DFT results

| Compound | Theory | Valence band step from CdTe to TiO2 [eV] | Conduction band step from CdTe to TiO2 [eV] | measured |
|---|---|---|---|---|
| TiO2 (110) (P4_2/mnm)/CdTe (110) interface | r2SCAN+rVV10 with HSE06 band edges | -2.48 | -0.40 | the interface of TiO2 with CdTe: conduction band offset 0.7 eV (CdTe's edge is the higher, from measured band energies plus literature band gaps, XPS and UPS) |